Simulation summary

V₂WFe (space group Pmma, no. 51) | r²SCAN | imaginary dielectric function ε_2 (interband only) at 0.5 eV 58 | imaginary dielectric function ε_2 (interband only) at 0.75 eV 55 | imaginary dielectric function ε_2 (interband only) at 1 eV 52 | imaginary dielectric function ε_2 (interband only) at 1.25 eV 43 | imaginary dielectric function ε_2 (interband only) at 1.5 eV 37 | imaginary dielectric function ε_2 (interband only) at 2 eV 28
CaAlGeF (space group P4/nmm, no. 129), at a temperature of 300 K | r²SCAN | phonon frequency at 50% of cumulative κ_lat (grain size 100 nm) 106 1/cm | phonon frequency at 90% of cumulative κ_lat (grain size 100 nm) 278 1/cm
In₇AlAs₈ (space group F4̄3m, no. 216), at a temperature of 300 K | r2SCAN+rVV10 | median heat-carrier MFP 290 nm | median speed of heat-carrying phonons 2.0 km/s | median relaxation time τ of the heat carriers 150 ps
PtInSn (space group F-43m) | r²SCAN | L* 75 | colour parameter a* -1 | CIELAB yellow-blue coordinate b* -7 | chroma (C*_ab) 7
Sc₄Bi₂N (space group I4/mmm, no. 139) | r²SCAN | imaginary dielectric function ε_2 (interband only) at 0.5 eV 47 | imaginary dielectric function ε_2 (interband only) at 0.75 eV 33 | imaginary dielectric function ε_2 (interband only) at 1 eV 25 | imaginary dielectric function ε_2 (interband only) at 1.25 eV 13 | imaginary dielectric function ε_2 (interband only) at 1.5 eV 7.5 | imaginary dielectric function ε_2 (interband only) at 2 eV 7.3
C₅H₁₀N₂O (space group Cc, no. 9) | r2SCAN+rVV10 | single-crystal elastic constant C46 -0.5 GPa
Ca₆₈Ti₂₀La₁₂ glass | r²SCAN (remark: a learned potential made the glass; the alloy has partly unmixed; some cells are partly ordered) | volumetric mass density 2.37 g/cm³
Al₅As₃S₃ (space group Pmm2, no. 25), As-on-S antisite (AsS), 2h position, fractional coordinates 0.5, 0.34, 0.27, optimal growth conditions for forming this defect | r2SCAN with HSE06 band edges | E_f(q = 0, E_F = E_VBM) 1.08 eV | E_f(q = -1, E_F = E_VBM) 1.94 eV
amorphous Si74Ba26 oxide | r2SCAN+rVV10 (remark: a learned potential made the glass; this method failed its lab check; its conductivities tend to be low) | κ_AF(100 K) 0.338 W m-1 K-1 | κ_AF(150 K) 0.449 W m-1 K-1 | κ_AF(200 K) 0.527 W m-1 K-1 | κ_AF(250 K) 0.585 W m-1 K-1 | κ_AF(400 K) 0.692 W m-1 K-1 | κ_AF(500 K) 0.732 W m-1 K-1
La₂Ni₉Sb (space group Cmmm, no. 65) | r²SCAN | plasma frequency ω_p 2.53 eV | root mean square (RMS) electron velocity on the Fermi surface 2.37 ×10⁵ m/s | ρ_0 × λ 20.5 ×10⁻¹⁶ Ω m² | minimum plasma frequency 2.32 eV | largest intraband plasma frequency 2.77 eV | electrical resistivity times electron mean free path (ρ·λ) for transport along the best axis 17.2 ×10⁻¹⁶ Ω m²
Mg₂LaSnGe (space group I4mm, no. 107) | GGA-PBEsol | heat of formation -0.54 eV per atom
Rb₂TlTaSe₄ (space group I4̄2m, no. 121) | HSE | computed minimum vertical gap between the valence and conduction bands 3.08 eV | computed band gap with SOC 2.89 eV | computed lowest direct energy gap with spin–orbit effects 3.00 eV